DFT results

## intermetallic Hg$_{12}$Ga in Im-3
r²SCAN+rVV10 results
unit cell volume: 637.0 Å³
number of atoms in the cell: 26

## intermetallic PtAu$_{15}$ in P-6m2
r²SCAN results
unit cell volume: 278.7 Å³
number of formula units Z: 1

## beryllium zinc oxide (BeZn$_3$O$_4$) in P3m1
PBEsol results
unit cell volume: 84.89 Å³
number of atoms in the cell: 8

## tantalum tungsten nitride (Ta$_5$W$_3$N$_8$) in C2/m
PBEsol results
conventional cell volume: 330.4 Å³
number of atoms in the cell: 32